Ba2CaO3 (P-3m1) was studied in PBEsol, where its cell volume V (6 atoms) equals 109.0 Å³.
monoclinic SnSrCs2GeS4 (Cm, no. 8) was studied in r2SCAN, where its cell volume V (18 atoms) equals 558.8 Å³.
Within PBEsol, Ge3Si8C (Cm) is found to have a cell volume V of 474.0 Å³ and a number of formula units Z of 2.
BeHg2Zn2S5 (R3m) was studied in PBEsol, where its cell volume V (hexagonal axes, Z = 3) equals 612.7 Å³.
Within PBEsol, Pd2GeSb (P-6m2) is found to have a cell volume V of 73.52 Å³, a number of formula units Z of 1 and a volume per atom of 18.38 Å³.
Within r2SCAN, tetragonal RuSrPH (P4/nmm, no. 129) is found to have a cell volume V of 137.8 Å³ and a number of atoms in the cell of 8.
CdTi2C (Cm) was studied in r2SCAN, where its cell volume V (8 atoms) equals 119.7 Å³.
Within r2SCAN, orthorhombic Ni2LaGeN (Cmcm, no. 63) is found to have a cell volume V of 292.0 Å³ and a number of formula units Z of 4.
Within r2SCAN+rVV10, tetragonal HoKS2 (I4/mcm, no. 140) is found to have a cell volume V (Z = 4) of 418.2 Å³.
Within r2SCAN+rVV10, trigonal Ge2Si (P3m1, no. 156) is found to have a cell volume V (12 atoms) of 259.7 Å³.
triclinic Bi2SO5 (P1, no. 1) was studied in vdW-DF-cx, where its cell volume V (8 atoms) equals 109.3 Å³.
tetragonal ordered Ga0.5Al0.5P (I-42d, no. 122) was studied in PBEsol, where its cell volume V equals 324.8 Å³, its number of atoms in the cell equals 16 and its volume per atom equals 20.30 Å³.
N-Nb2O5 (C2/m) was studied in r2SCAN, where its cell volume V (112 atoms) equals 1584 Å³.
Within r2SCAN, orthorhombic Pt3CdO6 (Cmmm, no. 65) is found to have a cell volume V of 234.8 Å³ and a number of atoms in the cell of 20.
hexagonal In2CoMg6 (P-62m, no. 189) was studied in r2SCAN, where its cell volume V equals 186.1 Å³, its number of atoms in the cell equals 9 and its volume per atom equals 20.68 Å³.
orthorhombic AuIn3Ag12 (Fmm2, no. 42) was studied in MACE-MPA-0 (machine-learned potential), where its cell volume V (Z = 4) equals 1199 Å³.